{"formula": "GaInP₃Sc", "sg": "P6₃mc", "xc": "PBEsol", "hole mass (harmonic mean over directions) [m_e]": 0.351, "shear modulus (Hill average) [GPa]": 18.55, "Young's modulus (Hill average) [GPa]": 51.11, "elastic constant C11 [GPa]": 104.1, "elastic constant C12 [GPa]": 50.06}
{"formula": "In2AlNP2", "sg": "I-4m2", "xc": "r2SCAN", "hole mass (harmonic mean over directions) [m_e]": 0.189}
{"formula": "ClK₂LiO", "sg": "P4/mmm", "xc": "LDA", "hole mass (harmonic mean over directions) [m_e]": 1.736}
{"formula": "O₆SeY₂", "sg": "I4̄2m", "case": "at the lattice parameters of Y₂SO₆", "xc": "HSE06", "remark": "doubtful: two programs disagree under PBEsol", "hole mass (harmonic mean over directions) [m_e]": 1.682}
{"formula": "Ca₃Po₄Sr", "sg": "Pm3̄m", "case": "+1% biaxial strain parallel to (110)", "xc": "PBEsol", "hole mass (harmonic mean over directions) [m_e]": 0.222, "median energy of the optical transitions [eV]": 4.119, "energy relative to the unstrained cell [meV/atom]": 1.317, "mean in-plane stress, positive in tension [GPa]": 0.654}
{"formula": "K5AuSb2", "sg": "R-3m", "xc": "PBEsol", "remark": "doubtful", "hole mass (harmonic mean over directions) [m_e]": 0.862}
{"formula": "K2AuCuTe2", "sg": "C2/m", "xc": "r2SCAN", "hole mass (harmonic mean over directions) [m_e]": 0.361}
{"formula": "Al₄GeO₁₀Si", "sg": "Amm2", "xc": "PBEsol", "remark": "doubtful", "hole mass (harmonic mean over directions) [m_e]": 2.237}